Computed values

1. WC (10-10) [P-6m2] deposited on Y2SiO5 (10-1) [C2/c]: r²SCAN+rVV10 with HSE06 band edges (remark: this method failed a lab check: a barrier's change between two metals on one substrate) n-type barrier height 3.30 eV, p-type barrier height 3.26 eV
2. Ti2CCl2/monolayer GeSe: r²SCAN+rVV10 with HSE06 band edges (remark: this method failed a lab check: a barrier's change between two contacts, against spectra) n-type barrier height 1.377 eV, p-type barrier height 0.493 eV
3. Cmcm Nb2B3(010) on P21/c La2SiO5(010), fit 2: r²SCAN+rVV10 with HSE06 band edges (remark: this method failed a lab check: a barrier's change between two metals on one substrate) n-type barrier height 1.47 eV, p-type barrier height 4.77 eV
4. YCu5 (10-10) [P6/mmm] deposited on GaN (10-10) [P63mc]: r²SCAN+rVV10 with HSE06 band edges (remark: this method failed a lab check: a barrier's change between two metals on one substrate) n-type barrier height 0.826 eV, p-type barrier height 2.37 eV
5. Au (111) [Fm-3m] deposited on IrF3 (0001) [R-3c]: r²SCAN+rVV10 with HSE06 band edges (remark: this method failed a lab check: a barrier's change between two metals on one substrate) n-type barrier height 2.29 eV, p-type barrier height 0.943 eV
6. Hf2Pd/BP (001) interface: r²SCAN with HSE06 band edges (remark: this method failed its lab check) n-type barrier height 0.76 eV, p-type barrier height 1.19 eV
7. HfSi2/Si (110) interface, with Ba segregation: r²SCAN with HSE06 band edges (remark: this method failed its lab check) n-type barrier height 0.46 eV, p-type barrier height 0.66 eV
8. MoSi2/Si (110) interface, with Al segregation: r²SCAN with HSE06 band edges (remark: this method failed its lab check) n-type barrier height 0.53 eV, p-type barrier height 0.59 eV
9. Cr3Si on CdSe(000-1): r²SCAN with HSE06 band edges (remark: this method failed a lab check: a barrier's change between two contacts on one III–V crystal; this method failed a lab check: a barrier's change between two nitrides or other such compounds on Si or Ge) n-type barrier height 0.0414 eV, p-type barrier height 1.37 eV
10. Fm-3m TiN(100) on R3c LiTaO3(11-20): r²SCAN+rVV10 with HSE06 band edges (remark: this method failed a lab check: a barrier's change between two metals on one substrate) n-type barrier height 0.711 eV, p-type barrier height 4.53 eV
11. HfB12 (111) [Fm-3m] deposited on ZnSiO3 (100) [C2/c]: r²SCAN+rVV10 with HSE06 band edges (remark: this method failed a lab check: a barrier's change between two metals on one substrate) n-type barrier height 1.44 eV, p-type barrier height 4.11 eV
12. Pd2Ge/ZnO (10-10) interface: r²SCAN with HSE06 band edges (remark: this method failed its lab check) n-type barrier height 0.14 eV, p-type barrier height 2.36 eV
13. Fe3Si on 6H-SiC(000-1): r²SCAN with HSE06 band edges (remark: this method failed its lab check) n-type barrier height 0.81 eV, p-type barrier height 2.10 eV
14. NbB2 on InAs(110): r²SCAN with HSE06 band edges (remark: this method failed a lab check: a barrier's change between two contacts on one III–V crystal; this method failed a lab check: a barrier's change between two nitrides or other such compounds on Si or Ge) n-type barrier height -0.627 eV, p-type barrier height 0.876 eV
15. NbZn3/Ga2AsP (110) interface: r²SCAN with HSE06 band edges (remark: this method failed its lab check) n-type barrier height 0.95 eV, p-type barrier height 0.86 eV
16. Ti3AlN (111) [Pm-3m] deposited on SnNb2O6 (100) [C2/c]: r²SCAN+rVV10 with HSE06 band edges (remark: this method failed a lab check: a barrier's change between two metals on one substrate) n-type barrier height 0.46 eV, p-type barrier height 2.03 eV